Computed values

Compound	Symmetry	Functional	Result
La2Co5Zn12	R-3m	r²SCAN	⟨V_Bader⟩(La) 21.5 Å3; ⟨V_Bader⟩(Co) 13.5 Å3; ⟨V_Bader⟩(Zn) 15.0 Å3
Al1 Cu2 Yb2	Immm	r²SCAN	⟨V_Bader⟩(Yb) 17.6 Å3; ⟨V_Bader⟩(Cu) 21.7 Å3; ⟨V_Bader⟩(Al) 19.8 Å3
P2 Pt1 S3 Y6	C2/m	r²SCAN	⟨V_Bader⟩(Y) 15.1 Å3; ⟨V_Bader⟩(Pt) 33.4 Å3; ⟨V_Bader⟩(P) 30.0 Å3; ⟨V_Bader⟩(S) 28.2 Å3
Ag6 F8 Zn1	R-3	r²SCAN	⟨V_Bader⟩(Ag) 17.2 Å3; ⟨V_Bader⟩(Zn) 8.1 Å3; ⟨V_Bader⟩(F) 11.8 Å3
Br4 Co1 Rb1 Tl1	P21/m	r2SCAN+U+rVV10	⟨V_Bader⟩(Rb) 27.9 Å3; ⟨V_Bader⟩(Tl) 33.1 Å3; ⟨V_Bader⟩(Co) 13.6 Å3; ⟨V_Bader⟩(Br) 38.8 Å3
Na3Au2Sn4	C2/m	r²SCAN	⟨V_Bader⟩(Na) 9.6 Å3; ⟨V_Bader⟩(Au) 34.0 Å3; ⟨V_Bader⟩(Sn) 31.9 Å3
Ba1 Ge3 O10 Sc2	P21/m	r²SCAN	⟨V_Bader⟩(Ba) 24.6 Å3; ⟨V_Bader⟩(Sc) 8.9 Å3; ⟨V_Bader⟩(Ge) 7.6 Å3; ⟨V_Bader⟩(O) 14.7 Å3
Hf1 Pt1	Pnma	r²SCAN	⟨V_Bader⟩(Hf) 13.2 Å3; ⟨V_Bader⟩(Pt) 24.1 Å3
Ag1 Ir1 O4	P-1	r²SCAN	⟨V_Bader⟩(Ag) 17.0 Å3; ⟨V_Bader⟩(Ir) 11.3 Å3; ⟨V_Bader⟩(O) 11.7 Å3
O6 Pt1 Se2	Pa-3	r²SCAN	⟨V_Bader⟩(Pt) 12.2 Å3; ⟨V_Bader⟩(Se) 15.8 Å3; ⟨V_Bader⟩(O) 13.6 Å3
Cs3 Cu2 I5	Pnma	r2SCAN+rVV10	⟨V_Bader⟩(Cs) 40.0 Å3; ⟨V_Bader⟩(Cu) 16.0 Å3; ⟨V_Bader⟩(I) 51.5 Å3
Ni9 Ti2 Y1	P4/mmm	r²SCAN	⟨V_Bader⟩(Y) 12.5 Å3; ⟨V_Bader⟩(Ti) 8.9 Å3; ⟨V_Bader⟩(Ni) 12.9 Å3
Ag1 Al1 Ga3	P63mc	r²SCAN	⟨V_Bader⟩(Ag) 17.8 Å3; ⟨V_Bader⟩(Ga) 17.6 Å3; ⟨V_Bader⟩(Al) 14.3 Å3
Sc4GeSbSe2	P2/m	r²SCAN	⟨V_Bader⟩(Sc) 11.7 Å3; ⟨V_Bader⟩(Ge) 31.5 Å3; ⟨V_Bader⟩(Sb) 35.5 Å3; ⟨V_Bader⟩(Se) 30.8 Å3
Co2 Ga1 Ta1	Fm-3m	r²SCAN	⟨V_Bader⟩(Co) 12.8 Å3; ⟨V_Bader⟩(Ta) 13.4 Å3; ⟨V_Bader⟩(Ga) 12.6 Å3
BaRhIrB2	I-4m2	r²SCAN	⟨V_Bader⟩(Ba) 26.4 Å3; ⟨V_Bader⟩(Rh) 17.4 Å3; ⟨V_Bader⟩(Ir) 20.2 Å3; ⟨V_Bader⟩(B) 12.1 Å3
K1 P2 S6 Sm1	P21	r²SCAN	⟨V_Bader⟩(K) 21.7 Å3; ⟨V_Bader⟩(Sm) 17.9 Å3; ⟨V_Bader⟩(P) 10.8 Å3; ⟨V_Bader⟩(S) 30.5 Å3
Ge1 Sb4 Te4	P-3m1	r2SCAN+rVV10	⟨V_Bader⟩(Ge) 20.3 Å3; ⟨V_Bader⟩(Sb) 29.3 Å3; ⟨V_Bader⟩(Te) 35.0 Å3
Ni2 Y1 Zn2	I4/mmm	r²SCAN	⟨V_Bader⟩(Y) 15.4 Å3; ⟨V_Bader⟩(Ni) 16.1 Å3; ⟨V_Bader⟩(Zn) 15.6 Å3
CsNbWO6	Imma	r²SCAN	⟨V_Bader⟩(Cs) 36.6 Å3; ⟨V_Bader⟩(Nb) 8.9 Å3; ⟨V_Bader⟩(W) 8.6 Å3; ⟨V_Bader⟩(O) 14.4 Å3
Ag1 Ba2 F8	Immm	r²SCAN	⟨V_Bader⟩(Ag) 14.6 Å3; ⟨V_Bader⟩(Ba) 22.3 Å3; ⟨V_Bader⟩(F) 13.7 Å3
TiTa2Nb	F-43m	r²SCAN	⟨V_Bader⟩(Ti) 11.5 Å3; ⟨V_Bader⟩(Ta) 20.7 Å3; ⟨V_Bader⟩(Nb) 18.5 Å3
LiCdInCl6	P-31c	r²SCAN	⟨V_Bader⟩(Li) 3.6 Å3; ⟨V_Bader⟩(Cd) 16.3 Å3; ⟨V_Bader⟩(In) 13.6 Å3; ⟨V_Bader⟩(Cl) 28.8 Å3
Ir2 Mg1 Si1	Cmcm	r²SCAN	⟨V_Bader⟩(Mg) 5.0 Å3; ⟨V_Bader⟩(Ir) 21.5 Å3; ⟨V_Bader⟩(Si) 9.1 Å3